When ScHf3Co8 [R3m] is calculated with DFT (r2SCAN), the unit cell volume (hexagonal axes, Z = 3) is 469.8 Å³.
We ran hybrid DFT (HSE06) on B2AsN [R3m] and found that its unit cell volume (hexagonal axes) is 231.0 Å³ and its number of atoms in the cell is 24.
We ran DFT (LDA) on SnPbGe2 [Pm] and found that its unit cell volume (Z = 2) is 224.4 Å³.
We ran SevenNet-l3i5 (machine-learned potential) on half-Heusler VNiAs [F-43m] and found that its unit cell volume is 179.7 Å³ and its number of formula units Z is 4.
We ran r2SCAN+SOC on Sc2ZrZnCu2Al3 [Amm2] and found that its unit cell volume (18 atoms) is 304.3 Å³ and its volume per atom is 16.90 Å³.
We ran SevenNet-0 (machine-learned potential) on CdMg7S6Se2 [P3m1] and found that its unit cell volume is 391.0 Å³ and its number of formula units Z is 1.
When Li2YCu2As2 [R-3m] is calculated with DFT (PBEsol), the unit cell volume (hexagonal axes) is 321.9 Å³ and the number of atoms in the cell is 21.
When KLiTaNbO6 [R3] is calculated with DFT (PBE), the unit cell volume (hexagonal axes) is 386.7 Å³ and the number of formula units Z is 3.
When RaAl2Te4 [Fddd] is calculated with r2SCAN+rVV10, the unit cell volume (224 atoms) is 8257 Å³.
When LaYTi2O6 [P2_1/m] is calculated with DFT (r2SCAN), the unit cell volume (20 atoms) is 240.8 Å³ and the volume per atom is 12.04 Å³.
We ran optB88-vdW on Cu3Au-type NbIr3 and found that its unit cell volume (4 atoms) is 60.49 Å³ and its volume per atom is 15.12 Å³.
When Al2TaNbO8 [P2] is calculated with MACE-MPA-0 (machine-learned potential), the unit cell volume is 124.9 Å³ and the number of formula units Z is 1.
When Nb3Cu4 [I4/mmm] is calculated with DFT (LDA), the unit cell volume is 195.9 Å³ and the number of atoms in the cell is 14.
We ran DFT (r2SCAN) on FrRbK2OCl2 [I4mm] and found that its unit cell volume is 458.8 Å³, its number of formula units Z is 2 and its volume per atom is 32.77 Å³.
We ran DFT (r2SCAN) on CsTbCdSe3 [Cmcm] and found that its unit cell volume (24 atoms) is 772.1 Å³.
When Pb2Cd2Se3Te [Pm] is calculated with DFT (PBEsol), the unit cell volume is 277.5 Å³, the number of formula units Z is 1 and the volume per atom is 34.68 Å³.
We ran DFT (r2SCAN) on Mg3C4H4I6 [P-3] and found that its unit cell volume (51 atoms) is 1195 Å³.
We ran hybrid DFT (HSE06) on cubic sodium antimonide [Fm-3m] and found that its unit cell volume is 419.1 Å³ and its number of atoms in the cell is 16.
We ran DFT (r2SCAN) on FrCuF4 [P4/mbm] and found that its unit cell volume is 208.3 Å³, its number of atoms in the cell is 12 and its volume per atom is 17.36 Å³.
When SrPtWO6 [P312] is calculated with DFT (PBEsol), the unit cell volume is 125.9 Å³ and the number of atoms in the cell is 9.
We ran DFT (r2SCAN) on YHfNbO6 [P2/c] and found that its unit cell volume (Z = 4) is 427.3 Å³ and its volume per atom is 11.87 Å³.
When Ta2W9Mo [P-3m1] is calculated with DFT (PBEsol), the unit cell volume is 191.0 Å³, the number of formula units Z is 1 and the volume per atom is 15.92 Å³.
We ran r2SCAN+rVV10 on Co2As2TeSe [P2_1] and found that its unit cell volume is 200.0 Å³ and its number of formula units Z is 2.
When Mg3Nb6O11 [P-3m1] is calculated with hybrid DFT (HSE06), the unit cell volume (Z = 1) is 234.2 Å³ and the volume per atom is 11.71 Å³.